At the r²SCAN level, Y3CF3 (R-3) shows a number of electrons outside the atoms per formula unit of 0.33.
At the r2SCAN with HSE06 band edges level, a nitrogen atom occupying an oxygen lattice site (N_O) in BaGaBO3F2 (P6_3/m) (remark: further charges may be stable) shows a photoluminescence linewidth at 300 K for recombination of a conduction-band electron with the defect in charge state 0 of 0.85 eV.
According to r²SCAN, ordered Hf1.5Ti0.5N (Amm2) has a net magnetization of 0.00 μB/atom.
According to r2SCAN+rVV10 with HSE06 band edges, the Pm-3m SrTiO3(110)/Cmcm Sr2Ta2O7(010) interface has a valence band lineup (SrTiO3 measured from Sr2Ta2O7) of 0.813 eV and a conduction band lineup (SrTiO3 measured from Sr2Ta2O7) of -0.209 eV.
At the HSE level, Cs2CuCdGaS4 (Ima2) shows a computed VBM–CBM gap of 2.97 eV.
According to HSE, the (112) facet of BiSrSe2F (P4/nmm) (terminated by Se (out of SrSe), with Bi, half a plane of F, Se, Sr (out of SrSe) and SrSe beneath, from the bulk band edges) has a surface ionization potential (IP) of 5.34 eV.
At the r²SCAN level, Ga3Pt12Nb (P4/mmm) shows a product of resistivity and electron mean free path along the least favourable axis of 25.3 ×10⁻¹⁶ Ω m².
According to r²SCAN, AuFeCaSi2 (I-4m2) (remark: not the ground state) has a mean density of states in a window of roughly ±0.2 eV centred on E_F of 0.578 states/eV per atom, an electron spin polarization in an energy window around E_F of -41.12 % and a largest atomic spin magnetic moment of 2.594 Bohr magnetons.
At the r²SCAN level, Rh3Mg3Sc (Cmmm) shows a mean atoms-in-molecules (AIM) charge on Sc of 1.50 e, a mean atoms-in-molecules (AIM) charge on Mg of 1.51 e and a mean atoms-in-molecules (AIM) charge on Rh of -2.01 e.
At the r2SCAN+rVV10 level, a film of F-43m BN(110) on Fddd BaAu2P4(001) shows a closest atomic contact across the interface of 1.82 Å.
According to PET-OMat-S (machine-learned potential), In2Rh (P4/mmm) has a lowest zone-center optical phonon frequency (negative if imaginary) of 70.99 cm^-1.
According to r²SCAN, MnCu5Sn2 (P4/mmm) has a product of resistivity and electron mean free path along the least favourable axis of 14.1 ×10⁻¹⁶ Ω m² and a charge-current spin polarization P_j of 43 %.
At the MS-B86bl level, AlCu2Rh2Ti3 (Pmm2) shows a mean density of states in a window of roughly ±0.2 eV centred on E_F of 0.866 states/eV per atom.
According to r²SCAN, Ni4ZrSc2Ge4 (Immm) has a 11 component of the elastic stiffness tensor in Voigt notation of 259 GPa, a 12 component of the elastic stiffness tensor in Voigt notation of 101 GPa, a 13 component of the elastic stiffness tensor in Voigt notation of 82.9 GPa, a 22 component of the elastic stiffness tensor in Voigt notation of 268 GPa, a 23 component of the elastic stiffness tensor in Voigt notation of 75.4 GPa and a 33 component of the elastic stiffness tensor in Voigt notation of 287 GPa.
According to r2SCAN+U, MoHfO4 (I4_1/amd) has a G of 145 GPa, a modulus of elasticity in tension of 371 GPa, a Poisson ratio of 0.28, a D_calc of 8.98 g/cm^3, a bulk modulus −V(∂P/∂V) of 278 GPa and a universal anisotropy factor A_U of 0.85.
At the r²SCAN level, MoW5 (C2/m) shows a first-neighbor distance r(W–Mo) of 2.74 Å and a W–W nearest-neighbor distance of 2.74 Å.